Calculated properties

At the r2SCAN+rVV10 level, CdAlBiTe in Pca21 shows a G of 19 GPa and an E of 49 GPa.
According to r2SCAN, NiCuGe2 in Pmma has a G of 45 GPa and an E of 120 GPa.
At the r2SCAN level, NaSr4Ca10B5N15 in P4/m shows a G of 17 GPa and an E of 47 GPa.
At the r2SCAN level, Cu7Au in Fm-3m shows a G of 54.0 GPa, an E of 146 GPa, a Poisson's ratio (μ) of 0.35, a ρ of 10.8 g/cm3, a K of 161 GPa and an A^U of 1.4.
According to r2SCAN, LuGaO3 in P63/mmc has a G of 84.1 GPa, an E of 220 GPa, a Poisson's ratio (μ) of 0.31, a ρ of 8.16 g/cm3, a K of 191 GPa and an A^U of 0.44. Experiment gives LuGaO3 (phase not stated) a density of 8.8 g/cm³.
At the r2SCAN+rVV10 level, C5H5CuIN3O in C2/c shows a G of 5.4 GPa, an E of 14.6 GPa, a Poisson's ratio (μ) of 0.36, a ρ of 2.70 g/cm3, a K of 16.4 GPa and an A^U of 4.6.
According to r2SCAN, K2NbF7 (potassium heptafluoroniobate) in P21/c has a G of 13.8 GPa, an E of 35.5 GPa, a Poisson's ratio (μ) of 0.29, a ρ of 3.25 g/cm3, a K of 27.5 GPa and an A^U of 0.30. In experiments on K2NbF7 (P21/c), the density is 3.21 g/cm³ (monoclinic).
According to r2SCAN, Li2Y2MgHfZr2N7 in R3m has a G of 132 GPa and an E of 317 GPa.
At the r2SCAN level, LaMn3Si2 in C2/m shows a G of 56.0 GPa, an E of 136 GPa, a Poisson's ratio (μ) of 0.22, a ρ of 5.52 g/cm3, a K of 79.9 GPa and an A^U of 0.39.
At the r2SCAN level, stannite-type copper manganese tin selenide shows a G of 21.7 GPa, an E of 58.1 GPa, a Poisson's ratio (μ) of 0.34, a ρ of 5.40 g/cm3, a K of 60.6 GPa and an A^U of 0.94. As measured, it has a density of 5.42 g/cm³ (tetragonal, X-ray density).
According to r2SCAN, InVO4 in Pnc2 has a G of 53.3 GPa, an E of 142 GPa, a Poisson's ratio (μ) of 0.34, a ρ of 5.58 g/cm3, a K of 137 GPa and an A^U of 1.1. Measurements on InVO4 (CrVO4-type, Cmcm) find a bulk modulus of 69 GPa. Measurements on InVO4 (phase not stated) find a density of 4.61 g/cm³ (crystalline phase).
According to r2SCAN, RuIrO4 in I41md has a G of 109 GPa, an E of 291 GPa, a Poisson's ratio (μ) of 0.33, a ρ of 9.38 g/cm3, a K of 278 GPa and an A^U of 3.0.
At the r2SCAN+U level, Cu2FeSbO6 in P1 shows a G of 69.3 GPa, an E of 184 GPa, a Poisson's ratio (μ) of 0.33, a ρ of 6.27 g/cm3, a K of 173 GPa and an A^U of 0.29.
At the r2SCAN+rVV10 level, Ba2P2S6 in P21/c shows a G of 14.6 GPa, an E of 37.4 GPa, a Poisson's ratio (μ) of 0.28, a ρ of 3.44 g/cm3, a K of 26.3 GPa and an A^U of 1.6.
According to r2SCAN, Ca9CdO10 in C2/m has a G of 78 GPa and an E of 192 GPa.
According to r2SCAN, Ba6Sn2N in P21/c has a G of 14.8 GPa, an E of 35.3 GPa, a Poisson's ratio (μ) of 0.19, a ρ of 5.02 g/cm3, a K of 18.9 GPa and an A^U of 0.11.
At the r2SCAN level, PrGa4 in Imma shows a G of 38 GPa and an E of 97 GPa.
At the r2SCAN+rVV10 level, ZnCl2 in P42/nmc shows a G of 10.8 GPa, an E of 27.6 GPa, a Poisson's ratio (μ) of 0.28, a ρ of 3.20 g/cm3, a K of 19.1 GPa and an A^U of 2.9. Experiment gives ZnCl2 (P42/nmc) a density of 3.09 g/cm³ (β, calculated from lattice parameters). Experiment gives ZnCl2 (distorted CdI2 type) a bulk modulus of 45 GPa (high-pressure phase).
At the r2SCAN level, Ni8Zn36Ga5 in P-43m shows a G of 65.7 GPa, an E of 166 GPa, a Poisson's ratio (μ) of 0.26, a ρ of 7.93 g/cm3, a K of 115 GPa and an A^U of 0.19. In experiments on Ni8Zn36Ga5 (P-43m), the density is 7.6 g/cm³ (cubic, X-ray diffraction).
At the r2SCAN level, Sc5Hf3N8 in R-3m shows a G of 182 GPa, an E of 435 GPa, a Poisson's ratio (μ) of 0.19, a ρ of 7.92 g/cm3, a K of 237 GPa and an A^U of 0.00.
At the r2SCAN level, CoRhAl6 in P-6m2 shows a G of 73 GPa and an E of 188 GPa.
At the r2SCAN level, YPdGa in Pnma shows a G of 27.5 GPa, an E of 75.8 GPa, a Poisson's ratio (μ) of 0.38, a ρ of 7.49 g/cm3, a K of 102 GPa and an A^U of 1.5.
At the r2SCAN+rVV10 level, Mn(O2)F4 in P-1 shows a G of 11.9 GPa, an E of 30.7 GPa, a Poisson's ratio (μ) of 0.29, a ρ of 3.08 g/cm3, a K of 16.7 GPa and an A^U of 6.8.
According to r2SCAN, Ba3Y2O6 in I4/mmm has a G of 37.5 GPa, an E of 98.9 GPa, a Poisson's ratio (μ) of 0.32, a ρ of 5.54 g/cm3, a K of 90.7 GPa and an A^U of 0.67.
According to r2SCAN+rVV10, Ba2InTaO6 in Fm-3m has a G of 92 GPa and an E of 233 GPa.
According to r2SCAN, Zr9O10 in Cm has a G of 127 GPa and an E of 318 GPa.
At the r2SCAN level, Zr2FeAl3 in P63/mmc shows a G of 91.4 GPa, an E of 219 GPa, a Poisson's ratio (μ) of 0.20, a ρ of 5.20 g/cm3, a K of 121 GPa and an A^U of 0.01.
According to r2SCAN, ordered Hf0.25Zr0.75O2 in P1 has a G of 109 GPa, an E of 280 GPa, a Poisson's ratio (μ) of 0.28, a ρ of 7.09 g/cm3, a K of 209 GPa and an A^U of 0.19.
At the r2SCAN level, Sc5Rh6Au in Immm shows a G of 56.4 GPa, an E of 151 GPa, a Poisson's ratio (μ) of 0.34, a ρ of 8.87 g/cm3, a K of 158 GPa and an A^U of 0.32.
At the PBEsol level, Ho2Pt in Pnma shows a G of 26 GPa and an E of 70 GPa.
At the r2SCAN level, FrKN4 in I41/amd shows a G of 7.0 GPa, an E of 18.9 GPa, a Poisson's ratio (μ) of 0.34, a ρ of 3.77 g/cm3, a K of 19.5 GPa and an A^U of 17.
According to r2SCAN, Y2NiAu in P21/m has a G of 22.9 GPa, an E of 63.2 GPa, a Poisson's ratio (μ) of 0.38, a ρ of 8.17 g/cm3, a K of 85.8 GPa and an A^U of 0.56.